Simulation summary

We ran r²SCAN on CuAu-I ordered GaInAs2 (P-4m2) and found that its volume of the unit cell is 102.1 Å³ and its number of formula units Z is 1. We ran PBE on Ca3Tb4Mn4Sn13 (P4/m) and found that its unit-cell volume (24 atoms) is 606.5 Å³. We ran HSE06 on In2GeSe (I-42d) and found that its conventional cell volume (16 atoms) is 474.9 Å³. We ran PBEsol on Zn4AgAu2 (C2/m) and found that its conventional cell volume (Z = 2) is 226.8 Å³. When MoTiLi2O6 (Pmm2) is calculated with PBE, the conventional cell volume is 126.3 Å³ and the number of atoms in the cell is 10. We ran LDA on AlAgTe2 (Amm2) and found that its cell volume V (Z = 2) is 204.7 Å³. We ran r2SCAN+U on fresnoite-type V3K2O8 and found that its volume of the unit cell is 415.7 Å³ and its number of formula units Z is 2. When CoRu5 (P4/mmm) is calculated with r²SCAN, the cell volume V (6 atoms) is 79.03 Å³. When NbBi2O5Cl (Cm) is calculated with HSE06+D3, the unit cell volume (Z = 2) is 275.9 Å³. When NaK2BP2 (C2/m) is calculated with r2SCAN+rVV10, the unit cell volume (Z = 4) is 637.4 Å³. We ran PBEsol+D3(BJ) on Au2RbCs3Sb2 (Pm) (remark: doubtful: it relaxed to a cell whose proportions differ from the given one's by over 8%) and found that its volume of the unit cell is 280.5 Å³ and its number of formula units Z is 1. We ran r2SCAN-L on Ir6AgNi (P4/mmm) and found that its unit-cell volume is 116.3 Å³ and its number of formula units Z is 1. When CdI2-type TiCl2 (P-3m1) is calculated with RPBE, the unit-cell volume (3 atoms) is 82.80 Å³ and the volume per atom is 27.60 Å³. We ran r2SCAN+rVV10 on AuAg2Ge5P6 (I-42m) and found that its unit cell volume is 1090 Å³ and its number of formula units Z is 4. We ran HISS on In2CoY (Cmcm) and found that its conventional cell volume is 323.2 Å³ and its number of atoms in the cell is 16. We ran r2SCAN+rVV10 on CaTlPO4 (P2_1/m) and found that its unit cell volume (Z = 2) is 220.1 Å³. When TaRbOI2Br2 (C2) is calculated with SevenNet-l3i5+D3(BJ) (machine-learned potential), the volume of the conventional unit cell is 431.5 Å³ and the number of atoms in the cell is 14. When VY2AsO8 (I-4m2) is calculated with r²SCAN, the unit cell volume (24 atoms) is 318.0 Å³. We ran PBEsol on Ga2Cd (I4/mmm) and found that its volume of the unit cell (Z = 2) is 113.8 Å³. When CrVF5 (C2/c) is calculated with r2SCAN+rVV10, the conventional cell volume (Z = 4) is 354.2 Å³ and the volume per atom is 12.65 Å³. We ran SCAN+rVV10 on rock-salt CdS (Fm-3m) and found that its cell volume (8 atoms) is 160.3 Å³ and its volume per atom is 20.03 Å³. When ordered Zn0.5Cd0.5Te (P-4m2) is calculated with PBE, the cell volume V (4 atoms) is 131.9 Å³ and the volume per atom is 32.99 Å³. When AlRu5Sc2B2 (P4/mbm) is calculated with r²SCAN, the unit cell volume (20 atoms) is 261.2 Å³ and the volume per atom is 13.06 Å³. When RhAs2 (P2_1/c) is calculated with PBE, the volume of the conventional unit cell is 214.0 Å³ and the number of atoms in the cell is 12.